Simulation summary

At the r²SCAN+U level, NiPdV2O8 in P-3m1 shows a magnetisation of 0.16 T.
According to r2SCAN, tetragonal MoNi14Ta in P4/mmm, #123 has a magnetisation of 0.26 T and a spin polarisation at Fermi level of -78 %.
At the r2SCAN level, tetragonal CoGa2Ni9 in P4/mmm, #123 shows a magnetisation of 0.57 T and a spin polarisation at Fermi level of -61 %.
At the r²SCAN+U level, Rb2Co(SO4)2·6H2O in P21/c shows a magnetisation of 0.10 T.
At the r2SCAN level, Bi2Cu2PuO4S2 in I4/mmm shows a magnetisation of 0.28 T and a spin polarisation at Fermi level of 63 %.
At the r2SCAN level, tetragonal AlCo3Ge4Y2 in P-4m2, #115 shows a magnetisation of 0.092 T and a spin polarisation at Fermi level of -20 %.
At the r2SCAN level, Fe3Pd12Ga in P4/mmm shows a magnetisation of 0.68 T and a spin polarisation at Fermi level of -47 %.
According to r2SCAN, VNiPd14 in P4/mmm has a magnetisation of 0.10 T.
According to r²SCAN+U, monoclinic O8PuTlV2 in C2/m, #12 has a magnetisation of 0.16 T.
According to r²SCAN+rVV10, cubic Br6Cs2GdLi in Fm-3m, #225 has a magnetisation of 0.24 T.
According to r2SCAN, tetragonal Co2Ni4Zr in I4/mmm, #139 has a magnetisation of 0.65 T and a spin polarisation at Fermi level of -54 %.
According to r²SCAN+U+rVV10, NaCuNpCl6 in P-31c has a magnetisation of 0.16 T.